Compound  Space group  Method  Volume of the unit cell [Å³]  Number of atoms in the cell
orthorhombic ScB₅P₆  Amm2, #38  PBE+D3(BJ)  370.9  24